DFT results

Crystal & Space group & System & Theory & Remark & Result \\
\hline
LaAs$_2$ (lanthanum diarsenide) & #9 & La vacancy defect (Vac$_{La}$), 4a site at x = 0.39, y = 0.2, z = 0.21, growth conditions giving the lowest defect formation energy & r²SCAN with HSE06 band edges & - & formation energy at the VBM for charge state -3 3.80 eV \\
ordered Ga$_{0.25}$Al$_{0.75}$N & #6 & Ga vacancy defect (Vac$_{Ga}$), at the allowed chemical potentials that minimize its formation energy & r²SCAN with HSE06 band edges & further charges may be stable & formation energy at the VBM for charge state +3 4.67 eV; formation energy at the VBM for charge state +2 6.04 eV; formation energy at the VBM for charge state 0 7.10 eV; formation energy at the VBM for charge state -1 9.18 eV; formation energy at the VBM for charge state -2 11.63 eV; formation energy at the VBM for charge state -3 14.94 eV \\
cristobalite-type boron arsenate & - & Mo-for-As substitution (Mo$_{As}$), at the allowed chemical potentials that minimize its formation energy & r²SCAN with HSE06 band edges & - & formation energy at the VBM for charge state +1 -2.24 eV; formation energy at the VBM for charge state 0 1.66 eV; formation energy at the VBM for charge state -1 6.31 eV; formation energy at the VBM for charge state -2 11.97 eV \\
FeAs$_4$ & #20 & P-for-As substitution (P$_{As}$), 8c position, (x, y, z) = (0.22, 0.48, 0.7), growth chemical potentials minimizing the defect's E$_{form}$ & r²SCAN with HSE06 band edges & - & formation energy at the VBM for charge state 0 0.25 eV \\
La$_2$SnS$_5$ & #55 & Sb-for-Sn substitution (Sb$_{Sn}$), at the allowed chemical potentials that minimize its formation energy & r²SCAN with HSE06 band edges & - & formation energy at the VBM for charge state +1 -0.21 eV; formation energy at the VBM for charge state 0 0.20 eV; formation energy at the VBM for charge state -1 0.73 eV \\
BiTeI (bismuth telluroiodide) & #11 & F-for-Te substitution (F$_{Te}$), in equilibrium with the competing phases the host would decompose into & r²SCAN+rVV10 with HSE06 band edges & further charges may be stable & formation energy at the VBM for charge state +1 0.10 eV; formation energy at the VBM for charge state -1 2.40 eV \\
LiNbO$_2$ (lithium niobite) & #160 & C-for-O substitution (C$_{O}$), 3a site at x = 0, y = 0, z = 0.59, growth conditions giving the lowest defect formation energy & r²SCAN with HSE06 band edges & - & formation energy at the VBM for charge state -2 4.36 eV \\
palmierite-type strontium phosphate & - & Cl-for-O substitution (Cl$_{O}$), 6c position, (x, y, z) = (0, 0, 0.33), growth chemical potentials minimizing the defect's E$_{form}$ & r²SCAN with HSE06 band edges & - & formation energy at the VBM for charge state +1 -0.59 eV; formation energy at the VBM for charge state 0 4.30 eV; formation energy at the VBM for charge state -1 8.87 eV \\